First-principles data

Mo₂Sb₂Te [P4̄c2]
functional: r²SCAN+rVV10
volume: 20.8 Å³ per atom

VWFe₆ intermetallic [P6̄m2]
functional: DFT-r2SCAN
volume: 12.4 Å³ per atom

sodium indium iodide Na₄InI₅ [Immm]
functional: DFT-r2SCAN
volume: 35.8 Å³ per atom

erbium copper scandium telluride ErCu₂ScTe₄ [P2/m]
functional: r²SCAN+rVV10
volume: 26.4 Å³ per atom

Bi₂In₂S₅O [P1], -1.5% equibiaxial strain in (010)
functional: DFT-PBEsol
volume: 22.7 Å³ per atom

Ni₉SiSb₂ [P4/mmm]
functional: DFT-r2SCAN
volume: 11.8 Å³ per atom

sodium lithium gallium chloride NaLiGa₂Cl₈ [I4̄m2]
functional: r²SCAN+rVV10
volume: 25.3 Å³ per atom

silver scandium fluoride AgScF₄ [P4/mmm]
functional: PET-MAD-S 1.6+D3(BJ) (machine-learned potential)
volume: 12.4 Å³ per atom